Task: estimate the HSE result for Ag1 Al4 Co1 Ni1 Pt1 in Pmmm (1 + 1 superlattice).
Answer: net magnetic moment 0.20 μB per atom

Task: estimate the r²SCAN result for La2Mg2Te5 in P42/nmc.
Answer: net magnetic moment 0.00 μB per atom

Task: estimate the GGA-PBEsol result for Mo1 Nb1 Zr1 in Imma.
Answer: resistivity at 300 K 21.4 μΩ cm

Q: What does r²SCAN give for Mn3 N9 Sr8 in P21/c?
A: The electrons per atom (filled shells, Mn 3d) is 5.3, the band centre from the valence band top (filled shells, Mn 3d) is -3.23 eV, the electrons per atom (filled shells, N 2p) is 4.4 and the band centre from the valence band top (filled shells, N 2p) is -3.30 eV.